Task: estimate the DFT (r2SCAN) result for Co5Zn2SiB2 (P4/mbm).
Answer: energy above hull (E$_{hull}$) 31 meV per atom, cohesive energy per atom 4.57 eV per atom, density of states at the Fermi level 0.23 per eV per atom, bare Sommerfeld coefficient 5.4 mJ/(mol K²) and calculated density 8.06 g cm⁻³

Q: What does DFT (r2SCAN) give for Au$_{12}$In$_{3}$Al (P4/mmm)?
A: The energy above hull (E$_{hull}$) is 44 meV per atom, the cohesive energy per atom is 3.37 eV per atom, the density of states at the Fermi level is 0.31 per eV per atom, the bare Sommerfeld coefficient is 11.7 mJ/(mol K²), the calculated density is 15.77 g cm⁻³ and the E$_{form}$ (SOC) is -0.131 eV per atom.

Task: estimate the DFT (r2SCAN) result for Ba$_{3}$Pd$_{7}$Pt$_{2}$ (R$\bar{3}$m).
Answer: energy above hull (E$_{hull}$) 57 meV per atom, cohesive energy per atom 4.36 eV per atom, density of states at the Fermi level 0.67 per eV per atom, bare Sommerfeld coefficient 19.0 mJ/(mol K²), calculated density 10.44 g cm⁻³ and E$_{form}$ (SOC) -0.505 eV per atom

Task: estimate the DFT (r2SCAN) result for Pt$_{7}$Ga (Fm$\bar{3}$m).
Answer: energy above hull (E$_{hull}$) 14 meV per atom, cohesive energy per atom 5.55 eV per atom, density of states at the Fermi level 1.25 per eV per atom, bare Sommerfeld coefficient 23.52 mJ/(mol K²), calculated density 19.67 g cm⁻³ and E$_{form}$ (SOC) -0.222 eV per atom